La3ZnAlS7 (P6_3, #173), sulfur vacancy, multiplicity 6, Wyckoff letter c, fractional position 0.1, 0.58, 0.27 / r2SCAN with HSE06 band edges (remark: further charges may be stable) / transition level above valence band (+2/0): 2.10 eV / transition level below conduction band (+2/0): 1.21 eV
Ag4SnSb (P4/mmm, #123), +1.5% (110) biaxial strain / DFT-LDA (remark: doubtful) / energy relative to the unstrained cell: 4.205 meV/atom
YHfRu2 (Fm-3m) / r2SCAN meta-GGA / interband ε2 (0.5 eV): 18 / interband ε2 (0.75 eV): 12 / interband ε2 (1 eV): 6.1 / interband ε2 (1.25 eV): 13 / interband ε2 (1.5 eV): 22 / interband ε2 (2 eV): 16
Y3CuSiS7 (P6_3, #173), sulfur vacancy, growth environment most conducive to this defect, lattice site 6c (0.11, 0.58, 0.74) / r2SCAN with HSE06 band edges (remark: further charges may be stable) / formation energy with Fermi level at valence band top (charge +2): -0.94 eV / formation energy with Fermi level at valence band top (charge +1): 0.69 eV / formation energy with Fermi level at valence band top (charge 0): 1.68 eV
Mn2BrCl4 (Fdd2, #43) / r2SCAN+U+rVV10 / plasma frequency: 0.93 eV / rms Fermi velocity: 2.28 ×10⁵ m/s / resistivity times mean free path: 136 ×10⁻¹⁶ Ω m² / lowest plasma frequency: 0.41 eV / highest plasma frequency: 1.46 eV / resistivity times mean free path along best axis: 58.5 ×10⁻¹⁶ Ω m²
CoNb2O6 (C2/m) / r2SCAN+U / electron mass (along b): 0.83 m_e / electron mass (at 10° from a): 3.1 m_e / electron mass (at 10° from the normal to the ab plane): 16 m_e
LiAgGa2Se4 (I-4, #82) / HISS / hole mass (harmonic mean over directions): 0.504 m_e / shear modulus (Hill average): 21.15 GPa / Young's modulus (Hill average): 55.51 GPa / highest zone-centre vibration of the computed cell: 327.6 cm⁻¹ / energy of mixing from AgGaSe2 and LiGaSe2 in the I-42d structure: -1.226 meV/atom / Poisson's ratio (Hill average): 0.312
Pd5PtCu6 (C2/m, #12) / r2SCAN meta-GGA / states at the Fermi level: 0.43 per eV per atom